crystal  symmetry  functional  result
ScPdGa₅  No. 123  r²SCAN  average atomic basin volume of scandium from Bader analysis 11.3 Å^3; average atomic basin volume of palladium from Bader analysis 19.3 Å^3; average atomic basin volume of gallium from Bader analysis 17.9 Å^3
PdSn₄S₃  No. 6  r2SCAN+rVV10  average atomic basin volume of palladium from Bader analysis 22.9 Å^3; average atomic basin volume of tin from Bader analysis 21.5 Å^3; average atomic basin volume of sulfur from Bader analysis 24.6 Å^3
Cs8At3Cl4  C2/m  r2SCAN+rVV10  average atomic basin volume of cesium from Bader analysis 45.7 Å^3; average atomic basin volume of astatine from Bader analysis 66.4 Å^3; average atomic basin volume of chlorine from Bader analysis 44.9 Å^3
La4AgGeO  Cmcm  r²SCAN  average atomic basin volume of lanthanum from Bader analysis 25.6 Å^3; average atomic basin volume of silver from Bader analysis 37.8 Å^3; average atomic basin volume of germanium from Bader analysis 38.6 Å^3; average atomic basin volume of oxygen from Bader analysis 13.1 Å^3
Y₈GaP₃Se₄  No. 166  r²SCAN  average atomic basin volume of yttrium from Bader analysis 15.8 Å^3; average atomic basin volume of gallium from Bader analysis 32.8 Å^3; average atomic basin volume of phosphorus from Bader analysis 31.2 Å^3; average atomic basin volume of selenium from Bader analysis 32.5 Å^3
spinel zinc gallium oxide  -  r²SCAN  average atomic basin volume of zinc from Bader analysis 10.7 Å^3; average atomic basin volume of gallium from Bader analysis 6.9 Å^3; average atomic basin volume of oxygen from Bader analysis 11.9 Å^3
Ca₇TeBr₁₂  No. 148  r2SCAN+rVV10  average atomic basin volume of calcium from Bader analysis 13.9 Å^3; average atomic basin volume of tellurium from Bader analysis 44.9 Å^3; average atomic basin volume of bromine from Bader analysis 43.1 Å^3
ZrNi₄  No. 74  r²SCAN  average atomic basin volume of zirconium from Bader analysis 12.2 Å^3; average atomic basin volume of nickel from Bader analysis 12.5 Å^3
InAl₃(BO₃)₄  No. 155  r²SCAN  average atomic basin volume of indium from Bader analysis 12.1 Å^3; average atomic basin volume of aluminum from Bader analysis 3.2 Å^3; average atomic basin volume of boron from Bader analysis 1.4 Å^3; average atomic basin volume of oxygen from Bader analysis 12.4 Å^3
La4AsPS2  P2/m  r2SCAN+rVV10  average atomic basin volume of lanthanum from Bader analysis 22.6 Å^3; average atomic basin volume of arsenic from Bader analysis 33.6 Å^3; average atomic basin volume of phosphorus from Bader analysis 32.0 Å^3; average atomic basin volume of sulfur from Bader analysis 29.5 Å^3
Mg16Al12Ge  Cm  r²SCAN  average atomic basin volume of magnesium from Bader analysis 8.1 Å^3; average atomic basin volume of aluminum from Bader analysis 33.5 Å^3; average atomic basin volume of germanium from Bader analysis 35.7 Å^3
Ba3InRu2O9  P-3m1  r²SCAN  average atomic basin volume of barium from Bader analysis 21.2 Å^3; average atomic basin volume of indium from Bader analysis 10.7 Å^3; average atomic basin volume of ruthenium from Bader analysis 10.1 Å^3; average atomic basin volume of oxygen from Bader analysis 12.1 Å^3
BaTb₂Te₄  No. 62  r2SCAN+rVV10  average atomic basin volume of barium from Bader analysis 28.6 Å^3; average atomic basin volume of terbium from Bader analysis 18.4 Å^3; average atomic basin volume of tellurium from Bader analysis 45.7 Å^3
Ti₃Fe₈Ge  No. 160  r²SCAN  average atomic basin volume of titanium from Bader analysis 10.7 Å^3; average atomic basin volume of iron from Bader analysis 13.5 Å^3; average atomic basin volume of germanium from Bader analysis 17.7 Å^3
Ca2PtIn  P4/mmm  r²SCAN  average atomic basin volume of calcium from Bader analysis 14.0 Å^3; average atomic basin volume of platinum from Bader analysis 32.5 Å^3; average atomic basin volume of indium from Bader analysis 37.3 Å^3
Li₃CuZr₂S₆  No. 12  r²SCAN  average atomic basin volume of lithium from Bader analysis 3.7 Å^3; average atomic basin volume of copper from Bader analysis 12.4 Å^3; average atomic basin volume of zirconium from Bader analysis 12.2 Å^3; average atomic basin volume of sulfur from Bader analysis 27.4 Å^3